Computed values

Within DD-RSH-CAM, F vacancy in Ba2TiOF6 (Cc) (site 4a at 0.32 0.46 0.05) (remark: further charges may be stable) is found to have an ε(+/0) − Ev of 5.83 eV.
Within DFT-r2SCAN, a H interstitial defect (Hᵢ) in sphalerite (zinc sulfide) is found to have an ε(+/-) − Ev of 1.70 eV.
Within r²SCAN with HSE06 band edges, C on O's site in La2O2(O2) (C2/m) (site 4i at 0.43 0 0.57) is found to have an ε(2+/+) − Ev of 1.63 eV, an Ec − ε(2+/+) of 3.65 eV, an ε(+/0) − Ev of 2.47 eV, a donor ionization energy (+/0) of 2.80 eV, an acceptor ionization energy (0/-) of 3.57 eV and an Ec − ε(0/-) of 1.70 eV.
A Ca atom occupying a Hf lattice site (Ca(Hf)) in ferroelectric orthorhombic hafnium oxide was studied in r²SCAN with HSE06 band edges (remark: further charges may be stable), where its ε(-/2-) − Ev equals 1.10 eV and its Ec − ε(-/2-) equals 4.98 eV.